Computed values

Calculations on V2GaN (P63/mmc) with r²SCAN yield a net magnetization of 0.00 μB per atom. Calculations on C7H9N3O (P21/c) with r2SCAN+rVV10 shifted to the HSE06 gap yield a refractive index in the long-wavelength limit of 1.84, a high-frequency dielectric constant of 3.38, a RI at 589 nm of 1.92, an optical birefringence (λ → ∞) of 0.318, a Δn(589 nm) of 0.396 and an Abbe number (ν_d) of 13. With r2SCAN+rVV10, we obtain for C4H8Cl2CoO2 (C2/c) a Curie temperature T_C of 1.5 K, a T_MF of 3.2 K, a Curie–Weiss θ of 3.2 K, a magnon bandwidth of 0.98 meV, a stiffness constant D in the magnon dispersion E = Dq² of 1.4 meV Å² and an exchange stiffness A of 0.01 pJ/m. Calculations on Eu₂PI (R3̄m) with r2SCAN+rVV10 yield an unscreened Drude plasma energy of 0.80 eV, a minimum Drude plasma frequency over polarization directions of 0.63 eV, an absorptance averaged over the solar spectrum in the opaque limit of 77 %, a T_lum (film thickness 10 nm) of 67 % and a mean interband ε″ (800–2500 nm) of 6.2. Calculations on a tetragonal TiAl(001)/orthorhombic BiInO₃(100) stack with r2SCAN+rVV10 yield a minimum distance across the interface d_min of 1.86 angstrom and an interfacial dipole of -0.31 eV. Calculations on a titanium interstitial (Tiᵢ) in InP with r2SCAN+rVV10 with HSE06 band edges (remark: further charges may be stable) yield a number of unpaired electrons per defect of charge +3 of 1, a number of unpaired electrons per defect of charge +2 of 2 and a number of unpaired electrons per defect of charge +1 of 3. With r²SCAN, we obtain for Sc₄NiAl₁₂ (Im3̄m) a plasma frequency ω_p of 3.04 eV, a v_F,rms of 4.10 ×10⁵ m/s and a ρλ of 23.9 ×10⁻¹⁶ Ω m². Calculations on CaGa₂O(BO₃)₂ (R32) with r²SCAN yield an in-plane electron effective mass m*_ab of 0.58 m₀ and an electron effective mass along c of 0.55 m₀. With r²SCAN, we obtain for TiNbSb (I4mm) a near-Fermi-level density of states (DOS, window half-width ≈ 0.2 eV) of 0.556 states/eV per atom and an avg. Fermi velocity v_F of 3.910 10⁵ m/s. With HSE06, we obtain for holes in KTbS2 (R-3m) a Seebeck coefficient at 300 K and a carrier concentration of 1e+18 cm⁻³ of 559 μV/K, a Seebeck coefficient at 300 K and a carrier concentration of 1e+19 cm⁻³ of 362 μV/K, a Seebeck coefficient at 300 K and a carrier concentration of 1e+20 cm⁻³ of 178 μV/K and a Seebeck coefficient at 300 K and a carrier concentration of 1e+21 cm⁻³ of 43 μV/K. With HSE06 with spin-orbit coupling where it matters, over all directions, we obtain for MgBeSn₂P₄ (I4̄) an electron band mass of 0.30 m₀. With r²SCAN, we obtain for MoPt₉Sn₂ (P4/mmm) a local magnetic moment on Mo of 1.10 μ_B. Calculations on ordered Cu₂ZnSi₀.₅Ge₀.₅S₄ (Pm) (on the lattice of Cu4Cd2SiGeS8) with PBEsol yield a lowest Γ-point phonon frequency excluding acoustic modes (imaginary reported as negative) of 65.37 cm⁻¹. Calculations on CrNi₄ (I4/m) with PBEsol+DMFT yield a largest long-lived d-shell local moment in the paramagnetic state of 0.895 μ_B, a maximum instantaneous local moment of a d shell of 2.315 μ_B and a ratio of the quasiparticle effective mass to the band mass of 1.776. With r²SCAN, we obtain for Ca₂Ag₃Ge (Fmmm) a plasma frequency ω_p of 3.66 eV, a v_F,rms of 5.92 ×10⁵ m/s, a ρλ of 23.8 ×10⁻¹⁶ Ω m², a smallest intraband plasma frequency of 3.47 eV, a Drude plasma energy (maximum over directions) of 3.98 eV and a ρλ product along the best axis of 16.8 ×10⁻¹⁶ Ω m². With r2SCAN with HSE06 band edges, we obtain for Er on Cu's site in enargite-type Cu3PS4 (site 2a at 0 0.15 0, in the growth that favours it most) a ΔE_f(q = +2) with the Fermi energy at the VBM of 1.22 eV, a ΔE_f(q = +1) with the Fermi energy at the VBM of 2.41 eV, a ΔE_f(q = 0) with the Fermi energy at the VBM of 3.73 eV, a ΔE_f(q = -1) with the Fermi energy at the VBM of 5.88 eV and a ΔE_f(q = -2) with the Fermi energy at the VBM of 7.25 eV. Calculations on RhCo3 (P63/mmc) with HSE06 yield a theoretical electronic band gap of 0.00 eV. Calculations on Y₂AuAs (Cmcm) with r²SCAN yield a theoretical electronic band gap of 0.00 eV. Calculations on PtGe₂S (P2₁/c) with r²SCAN yield a shear modulus of elasticity of 50 GPa and a Young modulus of 129 GPa. With r2SCAN+rVV10 with HSE06 band edges, we obtain for cubic YB₁₂(110) on top of rhombohedral NaInS₂(101̄4) (remark: this method failed a lab check: a barrier's change between two metals on one substrate) a barrier height Φ_Bn of 0.14 eV and a barrier height Φ_Bp of 2.67 eV. Calculations on ZrZnIn₂ (P4/mmm) with r²SCAN yield a density of states at the Fermi energy of 0.25 per eV per atom. Calculations on CrNi5As (P4/mmm) with r²SCAN yield a worst-axis resistivity scaling figure of merit ρ_0 × λ of 14.3 ×10⁻¹⁶ Ω m² and a spin polarization of the current of 29 %. Calculations on scheelite-type NaTcO₄ (I4₁/a) with r²SCAN yield a highest infrared-active longitudinal optical mode frequency of 966 cm⁻¹. With r2SCAN with HSE06 band edges, we obtain for an oxygen monovacancy (VO) in BiCuOSe (P4/nmm) (in the growth that favours it most) (remark: further charges may be stable) an energy of defect formation with the Fermi level at the gap centre of 1.44 eV.